{"compound": "tetragonal PdCdAs", "space_group": "I4/mmm", "method": "r²SCAN", "cell volume V (12 atoms) [Å³]": 226.8, "volume per atom [Å³]": 18.90}
{"compound": "Na2HgSnSe2S2", "space_group": "C2", "method": "GGA-PBEsol", "conventional cell volume [Å³]": 453.2, "number of formula units Z": 2}
{"compound": "rhombohedral BeZn3S3Se", "space_group": "R3m", "method": "SOGGA", "volume of the unit cell (hexagonal axes) [Å³]": 442.0, "number of formula units Z": 3}
{"compound": "cubic Tl3VS4", "space_group": "I-43m", "method": "GGA-PBEsol", "volume of the conventional unit cell (Z = 2) [Å³]": 412.3}